Simulation summary

Calculations on Al2CsGe2La in Pmm2 with SevenNet-0 (machine-learned potential) yield a conventional cell volume (6 atoms) of 163.7 Å³ and a volume per atom of 27.28 Å³.
With r2SCAN, we obtain for Al4Co3Ru in P4/mmm a conventional cell volume of 94.56 Å³ and a number of formula units Z of 1.
With r2SCAN, we obtain for C2SiTh in I-42d a conventional cell volume of 224.2 Å³ and a number of atoms in the cell of 16.
With PBE+D3(BJ), we obtain for SSeV in P-6m2 a conventional cell volume (Z = 2) of 103.4 Å³.
With r2SCAN, we obtain for CaDyNi4P4 in P4/mmm a conventional cell volume of 139.4 Å³, a number of formula units Z of 1 and a volume per atom of 13.94 Å³.
Calculations on Mg5OS4 in P3m1 with r²SCAN+rVV10 yield a conventional cell volume (Z = 1) of 167.5 Å³.
With r2SCAN, we obtain for Cd2CoHgTe4 in Pmm2 a conventional cell volume (Z = 1) of 263.1 Å³ and a volume per atom of 32.89 Å³.
Calculations on In2O3 in R-3 with PBEsol yield a conventional cell volume (hexagonal axes, Z = 6) of 405.7 Å³ and a volume per atom of 13.52 Å³.
Calculations on SnSSe in P-3m1 with LDA yield a conventional cell volume of 138.1 Å³ and a number of formula units Z of 2.
With r2SCAN, we obtain for C2SnTa4Te in P-6m2 a conventional cell volume of 128.8 Å³ and a number of formula units Z of 1.
With r2SCAN, we obtain for NaYW2O8 in I-4 a conventional cell volume of 302.8 Å³ and a number of atoms in the cell of 24.
With PET-OMat-S (machine-learned potential), we obtain for CsVAs2O7 in C2 a conventional cell volume (Z = 2) of 439.5 Å³.
Calculations on BaBeGeO4 in Cm with PBEsol yield a conventional cell volume (14 atoms) of 199.8 Å³ and a volume per atom of 14.27 Å³.
With PBEsol, we obtain for Cd2SSe2Zn in P3m1 a conventional cell volume of 300.0 Å³ and a number of atoms in the cell of 12.
With r2SCAN, we obtain for TiCoSi in Pnma a conventional cell volume of 153.5 Å³ and a number of atoms in the cell of 12.
Calculations on Se2Te2Y3 in C2/m with r²SCAN+rVV10 yield a conventional cell volume of 420.7 Å³ and a number of atoms in the cell of 14.
Calculations on Nb5O17Sr5 in Immm with PBEsol yield a conventional cell volume (Z = 2) of 738.7 Å³.
With PET-OMat-S (machine-learned potential), we obtain for GaAl4N2As3 in I-4m2 a conventional cell volume (20 atoms) of 346.4 Å³.
Calculations on LaOOsSb in P4/nmm with r2SCAN yield a conventional cell volume of 161.1 Å³ and a number of atoms in the cell of 8.
Calculations on O4RuTi in I4_1/a with r2SCAN yield a conventional cell volume of 505.4 Å³ and a number of atoms in the cell of 48.
Calculations on KO3Ta in Cmmm with r2SCAN yield a conventional cell volume of 267.3 Å³ and a number of formula units Z of 4.
With PBEsol, we obtain for AsBe2P3Si2 in Pm a conventional cell volume of 136.3 Å³, a number of atoms in the cell of 8 and a volume per atom of 17.04 Å³.
Calculations on AlCMoTa in P6_3mc with r2SCAN yield a conventional cell volume of 110.1 Å³, a number of formula units Z of 2 and a volume per atom of 13.76 Å³.
Calculations on Cu3MoO6 in P-1 with r2SCAN yield a conventional cell volume (Z = 2) of 234.0 Å³.